First-principles data

r²SCAN+rVV10 predicts that amorphous La66Al34 oxynitride with 16% N (remark: a learned potential made the glass) has an ion-clamped dielectric constant of 4.25 and a static dielectric constant (electronic + ionic) of 21.7.
r²SCAN+rVV10 gives amorphous Sb19Si18Te63 (remark: a learned potential made the glass) an ion-clamped dielectric constant of 12.1 and a static dielectric constant (electronic + ionic) of 22.8.
r²SCAN+rVV10 predicts that amorphous SiO2-B2O3-ZrO2 (26.3 mol% ZrO2 and 14.3 mol% B2O3, balance SiO2) (remark: a learned potential made the glass) has an ion-clamped dielectric constant of 2.67 and a static dielectric constant (electronic + ionic) of 6.69.
r²SCAN+rVV10 predicts that amorphous Ta2O5-TiO2-ZrO2 (29.9 mol% TiO2 and 12.6 mol% ZrO2, balance Ta2O5) (remark: a learned potential made the glass) has an ion-clamped dielectric constant of 4.52 and a static dielectric constant (electronic + ionic) of 20.5.